Computed values

- MgAg2F4 in Cmmm: r2SCAN elastic shear modulus 15.3 GPa, Young's modulus 42.2 GPa, lateral contraction ratio ν 0.38, density 4.74 g/cm3, bulk modulus −V(∂P/∂V) 57.5 GPa, A^U 1.3
- Ga4MnCa in Pmma: r2SCAN elastic shear modulus 38.2 GPa, Young's modulus 93.7 GPa, lateral contraction ratio ν 0.23, density 5.69 g/cm3, bulk modulus −V(∂P/∂V) 56.5 GPa, A^U 0.28
- Sn2Ti3HfC2 in P3m1: r2SCAN elastic shear modulus 96.9 GPa, Young's modulus 238 GPa, lateral contraction ratio ν 0.23, density 7.81 g/cm3, bulk modulus −V(∂P/∂V) 144 GPa, A^U 0.01
- Fe2O3·5H2O in C2: r2SCAN+U+rVV10 elastic shear modulus 15 GPa, Young's modulus 39 GPa
- Al3Ta3C in Fd-3m: r2SCAN elastic shear modulus 123 GPa, Young's modulus 308 GPa, lateral contraction ratio ν 0.25, density 10.4 g/cm3, bulk modulus −V(∂P/∂V) 204 GPa, A^U 0.03
- AlRu5Hf4 in P4/mmm: r2SCAN elastic shear modulus 108 GPa, Young's modulus 277 GPa, lateral contraction ratio ν 0.28, density 12.8 g/cm3, bulk modulus −V(∂P/∂V) 211 GPa, A^U 0.34
- GaCuPd in P3m1: r2SCAN elastic shear modulus 48.2 GPa, Young's modulus 131 GPa, lateral contraction ratio ν 0.36, density 9.73 g/cm3, bulk modulus −V(∂P/∂V) 151 GPa, A^U 2.0
- PdMgYb in Pnma: r2SCAN elastic shear modulus 26.4 GPa, Young's modulus 69.5 GPa, lateral contraction ratio ν 0.32, density 7.82 g/cm3, bulk modulus −V(∂P/∂V) 63.9 GPa, A^U 0.46